Simulation summary

Ac<sub>3</sub>ThBi<sub>4</sub> (Pm-3m, no. 221); anisotropic Eliashberg theory in PBEsol, with spin-orbit coupling; T<sub>c</sub> (anisotropic Eliashberg + SOC) 0.0 K